First-principles data

## rhombohedral GaCo₄Mn₂ [R3̄m, rhombohedral]
DFT (r2SCAN) results
volume: 11.5 Å^3/atom

## monoclinic AlGa₄InNP₅ [Cm, monoclinic]
PET-MAD-S 1.6 (machine-learned potential) results
volume: 19.4 Å^3/atom